First-principles data

CaBiO2Cl (P2_1/m), temperature: 600 K / r²SCAN / frequency below which heat is carried in 100 nm grains (50%) 54 cm-1 / frequency below which heat is carried in 100 nm grains (90%) 369 cm-1